DFT results

Within DD-RSH-CAM, Te-site N (NTe) in Cu2MgGeTe4 in I-42m is found to have an acceptor ionization energy (0/-) of 0.05 eV and a (0/-) CTL below the CBM of 1.05 eV.

Within DFT (r2SCAN), Li6MgPb2 in P-3m1 is found to have an interband ε_2 at 0.5 eV of 21, an interband ε_2 at 0.75 eV of 6.2, an interband ε_2 at 1 eV of 11, an interband ε_2 at 1.25 eV of 40, an interband ε_2 at 1.5 eV of 21 and an interband ε_2 at 2 eV of 20.

strontium metagermanate in P21/c was studied in DFT (r2SCAN), where its m_e* (DOS) equals 0.43 m_0, its 300 K effective density of conduction-band states N_C equals 7.2e+18 cm⁻³, its energy separation to the next conduction band equals 1.62 eV, its hole effective mass m_h* equals 9.3 m_0, its density of states effective mass of holes equals 11 m_0 and its effective density of states at the valence band edge at 300 K equals 9.5e+20 cm⁻³.

Within DFT (r2SCAN), La2Mg4CoPt in Amm2 (remark: metallic, and in good metals electrons carry most of the heat) is found to have a bulk modulus divided by modulus of rigidity of 1.95, a longitudinal wave velocity of 4.02 km/s, a shear wave velocity of 2.22 km/s, an average sound velocity of 2.47 km/s, a Debye temperature of 257 K and an amorphous limit of the lattice thermal conductivity of 0.58 W/(m K).

La3Ni2N6 in I4/mmm (at 6 GPa) was studied in PBEsol+DMFT, where its calculated bandgap equals 0.00 eV.

Within DFT (r2SCAN), TiV6Ga in Amm2 is found to have a calculated bandgap of 0.00 eV.

Within r2SCAN+rVV10, K2CuTaSe4 in Fddd is found to have a phonon cut-off frequency ν_max of 299 1/cm, a highest Γ-point LO phonon wavenumber of 298 1/cm, a first moment of the normalized phonon density of states of 129 1/cm, a Θ_D from the first moment of the phonon DOS of 248 K, a largest gap in the phonon spectrum of 79 1/cm and a zero-point energy correction of 24.0 meV atom⁻¹.

Within r2SCAN with HSE06 band edges, a P-on-Zn antisite defect (PZn) in chalcopyrite zinc tin diphosphide in I-42d is found to have a ZPL position for hole capture by a center of charge 0 of 1.00 eV, a structural relaxation energy after a defect of charge 0 captures a hole of 0.24 eV, a mean phonon energy of the q → q + 1 hole-capture transition with q = 0 of 24 meV, a classical barrier ΔE_b for non-radiative hole capture in the 0 charge state of 0.59 eV, a free-to-bound emission peak (radiative hole capture, initial q = 0) of 0.76 eV and an emission FWHM at 300 K for hole capture in charge state 0 of 0.27 eV.

Within DFT (r2SCAN), Sc3SiSe2 in C2/c is found to have a ρ(300 K) of 20.0 uOhm cm.

Within hybrid DFT (HSE06), Al-site Mg (MgAl) in A15 Mo3Al in Pm-3n (sublattice concentration 1/8) is found to have an energy of substitution of 2.05 eV.

Within DFT (r2SCAN), 121Sb Mössbauer spectroscopy of Hf2Pt2GaSb in I-42d is found to have an isomeric shift of Sb referred to InSb of 2.36 mm/s, an electric quadrupole interaction parameter eQV_zz for antimony of -0.71 mm/s, a principal EFG component V_zz at the Sb site of 1.63 ×10²¹ V/m² and an asymmetry parameter η of the Sb EFG tensor of 0.00.

Ti3Al3Si2C4 in P-3m1 was studied in hybrid DFT (HSE06), where its softest optical mode frequency at q = 0 (negative if unstable) equals 31.62 1/cm.

Within r2SCAN with HSE06 band edges, the W vacancy (VW) in Sr3WN4 in Pmn21 is found to have a ZPL position for hole capture by a center of charge 0 of 1.70 eV, a structural relaxation energy after a defect of charge 0 captures a hole of 0.88 eV, a free-to-bound emission peak (radiative hole capture, initial q = 0) of 0.83 eV and an emission FWHM at 300 K for hole capture in charge state 0 of 0.53 eV.

Electrons in Ba3Sc2WO9 in P-3m1 was studied in HSE06 with spin–orbit coupling, where its 600 K Seebeck coefficient when doped to 1e+18 carriers per cubic centimeter equals -725 uV/K, its 600 K Seebeck coefficient when doped to 1e+19 carriers per cubic centimeter equals -528 uV/K, its 600 K Seebeck coefficient when doped to 1e+20 carriers per cubic centimeter equals -336 uV/K and its 600 K Seebeck coefficient when doped to 1e+21 carriers per cubic centimeter equals -155 uV/K.

Within r2SCAN+D3(BJ), HfTiV2Se2Te6 in P1 (at the lattice parameters of HfTiZr2Se2Te6) is found to have an electronic density of states near the Fermi level (within about 0.4 eV) of 0.504 states/eV per atom, a spin polarisation in the vicinity of the Fermi level of 55.71 % and a largest local spin magnetic moment μ_spin of 1.732 μB.

Sr7Mo4O19 in C2/m was studied in DFT (r2SCAN), where its E_f equals -2.81 eV/atom.